DFT results

Calculations on K2CuGa3Se6 [C2/c] with r2SCAN+rVV10 yield a K 3p PDOS per atom integrated over occupied states of 6.0, an occupied K 3p band center relative to the valence band maximum of -13.94 eV, a Cu 3d PDOS per atom integrated over occupied states of 9.8, an occupied Cu 3d band center relative to the valence band maximum of -1.19 eV, a Ga 4s PDOS per atom integrated over occupied states of 1.0 and an occupied Ga 4s band center relative to the valence band maximum of -7.41 eV.
With r²SCAN, we obtain for ZrNiSiP [P4/nmm, No. 129] a magnetic moment per atom of 0.08 μB per atom.
Calculations on a strontium vacancy (VSr) in SrMg₃TiN₄ [I4₁/a, No. 88] (growth conditions giving the lowest defect formation energy) with r2SCAN with HSE06 band edges yield an E_f(q = +3, EF = E_VBM) of 3.96 eV and an E_f(q = -2, EF = E_VBM) of 6.03 eV.
With r²SCAN, we obtain for PdTiTeO₆ [P-31c, No. 163] a theoretical logarithmic volume derivative of the minimum direct bandgap of 0.78 eV, a volume dependence of the magnetic moment, ∂ln m/∂ln V of 0.13 and a bulk modulus under hydrostatic loading of 129 GPa.
Calculations on NaAuP₂ [C2/c, No. 15] with r2SCAN shifted to the HSE06 gap yield a refractive index along the b axis at 589 nm of 3.51, a 589 nm refractive index for polarization 27° off the c-axis of 3.58 and a 589 nm refractive index along an indicatrix axis inclined at 59° to a of 4.27.
With r2SCAN+rVV10, we obtain for a (210)-oriented surface of Rb₄CrSe₄ [P4₂/nmc, No. 137] a surface energy of 0.25 J/m².
Calculations on conduction-band electrons in orthorhombic Ca₂Si with r2SCAN with spin–orbit coupling (remark: The undoped crystal's own electrons and holes change the coefficient by 10 μV/K or more up to 10¹⁸ per cm³ at 600 K and up to 10¹⁹ at 900 K, and the second set's often at heavier doping and lower temperature too. Those values hang on the gap, and on giving electrons and holes the same relaxation time. r2SCAN usually makes a gap too narrow. HSE06 gives these bands a gap of 0.71 eV) yield a Seebeck coefficient (1e+18 cm⁻³ doping, 300 K) of -371 μV K⁻¹, a Seebeck coefficient (1e+19 cm⁻³ doping, 300 K) of -184 μV K⁻¹, a Seebeck coefficient (1e+20 cm⁻³ doping, 300 K) of -76 μV K⁻¹ and a Seebeck coefficient (1e+21 cm⁻³ doping, 300 K) of -36 μV K⁻¹.
Calculations on Sn on Bi's site in tetragonal BiOCl [P4/nmm] (in the growth that favours it most) with r2SCAN+rVV10 with HSE06 band edges (remark: further charges may be stable) yield an E_f(q = +1, EF = E_VBM) of -0.91 eV, an E_f(q = 0, EF = E_VBM) of 1.10 eV and an E_f(q = -1, EF = E_VBM) of 3.13 eV.
Calculations on Ba₂Au₂SnP [P-6m2, No. 187] with r²SCAN yield a perceptual lightness L* of 70, a color coordinate a* of 3, a CIE b* of 4 and a metric chroma C*ab of 5.
Calculations on the (001) surface of Tl2Pd3Se4 [Fmmm] with r²SCAN yield a surface ionisation energy of 4.77 eV.
With r2SCAN+rVV10, we obtain for C₄H₁₄CdCl₂N₂O₅S [P2₁, No. 4] a shear elastic modulus of 11.3 GPa, a Young's modulus of elasticity of 29.9 GPa, a ν of 0.32, a crystallographic density Dx of 2.26 g/cc, a bulk modulus under hydrostatic loading of 26.9 GPa and a universal anisotropy index A^U of 0.77.
Calculations on holes in the valence band of LaZnPO [P4/nmm, No. 129] with HSE06 with spin–orbit coupling yield a maximum PF/τ at room temperature of 15 ×10¹⁰ W/(m K² s), a maximum PF/τ at 600 K of 34 ×10¹⁰ W/(m K² s) and a maximum PF/τ at 900 K of 51 ×10¹⁰ W/(m K² s).
With r²SCAN, we obtain for CsRb₃P₂O₇ [C2/m, No. 12] an electron effective mass m* of 0.45 m_e.
Calculations on Sr₂NBr [P6₃/mmc, No. 194] with r2SCAN+rVV10 yield an electron effective mass m* of 0.67 m_e.
Calculations on CaClI [C2/m, No. 12] (at 1.5 gigapascals) with HSE06+D3 yield a volume per atom of 32.5 Å3/atom.
Calculations on the amorphous HfO₂/crystalline Nb₃MoN₄ interface, with 4.5 O/nm² at the interface with r2SCAN with HSE06 band edges (remark: a learned potential made the glass; doubtful) yield a Schottky barrier height for holes of 2.957 eV.
Calculations on substitutional selenium on the arsenic site (SeAs) in As₂SO₆ [P2₁2₁2, No. 18] with r2SCAN+rVV10 with HSE06 band edges yield a transition level ε(+/0) measured from the VBM of 2.54 eV, a transition level ε(+/0) measured down from the CBM of 3.26 eV, a transition level ε(0/-) measured from the VBM of 2.64 eV, a transition level ε(0/-) measured down from the CBM of 3.16 eV, a transition level ε(-/3-) measured from the VBM of 3.62 eV and a transition level ε(-/3-) measured down from the CBM of 2.17 eV.
Calculations on ordered Ga₀.₇₅Al₀.₂₅N [Pm, No. 6] with r2SCAN+rVV10 yield an enthalpy of formation of -0.95 eV per atom.
With r²SCAN, we obtain for Sr₄Pd₄O₁₁ [Pm, No. 6] a polar double-well depth (upper bound) of 27.4 meV/atom and a total-energy difference E(nonpolar reference) − E(polar) of 27.4 meV/atom.
With r²SCAN, we obtain for a (01-18)-oriented surface of Hf₂ZrB₄N [R-3m, No. 166] a surface energy of 2.36 J/m².
With r²SCAN, we obtain for MgPd₈Ga₂ [C2/m, No. 12] a theoretical bandgap energy of 0.00 eV.
Calculations on C₁₂H₇N₂O₇Pr [Cc, No. 9] with r2SCAN+rVV10 yield a Pr 5d PDOS per atom integrated over occupied states of 1.2, an occupied Pr 5d band center relative to the valence band maximum of -4.04 eV, a C 2p PDOS per atom integrated over occupied states of 2.4, an occupied C 2p band center relative to the valence band maximum of -5.44 eV, an O 2p PDOS per atom integrated over occupied states of 4.7 and an occupied O 2p band center relative to the valence band maximum of -3.88 eV.
With r²SCAN, we obtain for PtAu [R-3m, No. 166] a bare conduction-electron plasma energy Ep of 6.39 eV, a minimum unscreened plasma energy over polarizations of 5.64 eV, a plasmonic quality factor −ε1/ε2 at 633 nm of 0.87, a solar absorptance of an opaque sample of 27 %, a T_lum (film thickness 10 nm) of 25 % and a hyperbolic bandwidth of 0.00 eV.
With HSEsol, we obtain for CuAuS [Cmme] a theoretical minimum direct energy gap of 2.48 eV, a crystallographic density Dx of 7.42 g/cc and a signed distance to the hull of all other phases (positive above) of 35 meV/atom.
Calculations on Ba₅AgGa₂ [I4/mcm, No. 140] with r²SCAN yield a Ga 4p PDOS per atom integrated over occupied states of 3.1 and an occupied Ga 4p band centre relative to EF of -1.14 eV.
Calculations on Cu₅C₃N [P3m1, No. 156] with r2SCAN+rVV10 yield a crystallographic density Dx of 7.60 g/cc, a signed distance to the hull of all other phases (positive above) of 263 meV/atom, a cohesion energy of 5.14 eV per atom and an electronic DOS g(EF) of 0.27 per eV per atom.
With DD-RSH-CAM, we obtain for GaSeI [P2₁/m, No. 11] a theoretical smallest direct gap of 2.522 eV.
With LDA, we obtain for TiCu2Ir [Pmm2] a DOS near EF (about ±0.2 eV) of 0.558 states/eV per atom and an average vF of 3.420 10⁵ m/s.
With HSE, we obtain for CuAlTeS [I2₁2₁2₁, No. 24] an ion-clamped dielectric constant of 6.72, an optical index n of 2.59, an optical birefringence of 0.011, a reflectivity below the band gap of 0.196 and an electronic polarizability volume of 14.2 Å³ per formula unit.
With r2SCAN and HSE06, we obtain for CaHfIrO₆ [P-31c, No. 163] an ion-clamped dielectric constant of 5.13, an ionic dielectric constant of 14.8, an optical index n of 2.27, an optical birefringence of 0.462, a reflectivity below the band gap of 0.150 and an electronic polarizability volume of 16.6 Å³ per formula unit.
With HSE, we obtain for CuMnZrS4 [Imma] a theoretical bandgap energy of 0.00 eV.
With r²SCAN, we obtain for SrPd₈Ga₄ [I4/mmm, No. 139] a closest Pd–Ga contact distance of 2.59 Å and a closest Sr–Pd contact distance of 3.03 Å.